DFT results

According to r2SCAN+rVV10, KCeCl5 (space group C2/c, no. 15) has an energy above hull of 53 meV/atom, a cohesive energy of 3.96 eV/atom and a density of 2.78 g/cm³.
At the DFT (r2SCAN) level, Ti3Ni4Bi4 (space group I-42m, no. 121) shows a calculated band gap of 0.59 eV.
At the r2SCAN+rVV10 shifted to the HSE06 gap level, K7O2IBr2 (space group I4/mmm, no. 139) shows a calculated onset above band gap of 0.22 eV, an onset of direct absorption at 10 per μm of 5.26 eV, a direct absorption at 589 nm of 0.00 per μm and an efficiency of an ideal solar cell 0.5 μm thick by direct absorption of 13.4 %.
According to HSEsol, MgZnTe2 (space group P-4m2, no. 115) has a net magnetic moment of 0.00 μB per atom.
At the DFT (r2SCAN) level, NbNiZn (space group Pmma, no. 51) shows a unscreened plasma energy of free electrons of 4.23 eV, a least unscreened plasma energy over polarisations of 1.89 eV, a lowest plasmon of 15.75 eV, a sunlight absorbed by an opaque piece of 39 %, a daylight through a 10 nm film of 15 % and a width of hyperbolic range of 0.00 eV.
According to DFT (r2SCAN), ErZnIn (space group P6_3/mmc, no. 194) has a shear modulus of 50.0 GPa, a Young's modulus of 122 GPa, a Poisson ratio of 0.22, a density of 8.79 g/cm³, a hydrostatic bulk modulus of 71.6 GPa and a universal anisotropy index of 0.40.
At the MACE-MPA-0 (machine-learned potential) level, Mn3PtN antiperovskite (at the lattice parameters of Mn3CuN) shows a lowest optical phonon at the zone centre (negative if imaginary) of 144.2 cm⁻¹.
According to r2SCAN+rVV10, amorphous Ta61Ge39 oxide (remark: a learned potential made the glass) has a harmonic heat capacity (100 K) of 0.148 J/(g K), a harmonic heat capacity (150 K) of 0.216 J/(g K), a harmonic heat capacity (200 K) of 0.268 J/(g K), a harmonic heat capacity (250 K) of 0.309 J/(g K), a harmonic heat capacity (300 K) of 0.340 J/(g K) and a harmonic heat capacity (400 K) of 0.382 J/(g K).
According to hybrid DFT (HSE06), the Au–vacancy pair in diamond cubic Si (space group Fd-3m, no. 227) has a net spin moment (charge -1) of 0 μB.
At the DFT (r2SCAN) level, the (0 0 1) facet of SrLaCuS3 (space group Pnma, no. 62) shows a surface energy of 0.52 J/m².
At the r2SCAN+rVV10 with HSE06 band edges level, an In-site vacancy in orthorhombic LiInSe2 (under the most favorable growth conditions for the defect) (remark: further charges may be stable) shows a formation energy with Fermi level at valence band top (charge +3) of 0.76 eV, a formation energy with Fermi level at valence band top (charge +2) of 0.83 eV, a formation energy with Fermi level at valence band top (charge +1) of 1.39 eV, a formation energy with Fermi level at valence band top (charge -1) of 3.81 eV, a formation energy with Fermi level at valence band top (charge -2) of 5.48 eV and a formation energy with Fermi level at valence band top (charge -3) of 7.81 eV.
According to DFT (r2SCAN), Y4Ir2InGe4 (space group C2/m) has a reflectance (450 nm) of 49 %, a reflectance (550 nm) of 48 %, a reflectance (633 nm) of 49 % and a reflectance (650 nm) of 49 %.
At the DFT (r2SCAN) level, a neutral O-site vacancy in Cu2ScO4 (space group I4_1/a, no. 88) (O-rich conditions) shows a unrelaxed formation energy of 3.06 eV and a change of net moment of 0.0 μB.
According to DFT (r2SCAN), AgGaSeS (space group I2_12_12_1, no. 24) has an elastic constant (C11) of 74.7 GPa, an elastic constant (C12) of 51.8 GPa, an elastic constant (C13) of 51.5 GPa, an elastic constant (C22) of 86.1 GPa, an elastic constant (C23) of 54.3 GPa and an elastic constant (C33) of 72.5 GPa.
At the r2SCAN+rVV10 level, BaSrAg2As2 (space group P-3m1, no. 164) shows a distance to the next valence band of 0.00 eV.
At the DFT (r2SCAN) level, Mg2ZnSeS2 (space group Cmc2_1, no. 36) shows an energy above hull of 36 meV/atom, a cohesive energy of 3.59 eV/atom and a density of 3.13 g/cm³.
At the r2SCAN+U level, Sr2FeHfO6 (space group P4/mmm, no. 123) shows a highest NQR line (Hf) of 499 MHz.
At the GW (G0W0 from r2SCAN) level, alpha-FeP4 (space group P2_1/c, no. 14) shows a quasiparticle weight at conduction bottom of 0.74.
At the MS-PBEl level, Sc2Te2ClBr (space group Cm, no. 8) shows a hole mass (harmonic mean over directions) of 0.828 m_e.
According to DFT (r2SCAN), VRu2Ir (space group Amm2) has a states at the Fermi level of 0.96 per eV per atom.
According to r2SCAN+U, MgGa2VO6 (space group P1, no. 1) has a nearest neighbours (V–O) of 1.79 Å, a nearest neighbours (Ga–O) of 1.89 Å and a nearest neighbours (Mg–O) of 2.01 Å.
At the r2SCAN+rVV10 shifted to the HSE06 gap level, MgCdSe2 (space group Pc, no. 7) shows a calculated onset above band gap of 0.07 eV, an onset of direct absorption at 10 per μm of 3.47 eV, a direct absorption at 589 nm of 0.00 per μm and an efficiency of an ideal solar cell 0.5 μm thick by direct absorption of 16.1 %.
According to DFT (r2SCAN), amorphous Si38Te57Se5 (remark: a learned potential made the glass) has a static dielectric constant of 11.0.
According to HSE12, a sheet of SrCdAsI (space group R-3m) (2 layers) has a calculated smallest direct gap of 1.684 eV and a hole mass (harmonic mean over directions) of 0.248 m_e.